Calculated properties

With HSE06, we obtain for Nb<sub>2</sub>Pd (C2/m, no. 12) a unit cell volume (Z = 2) of 99.68 Å³.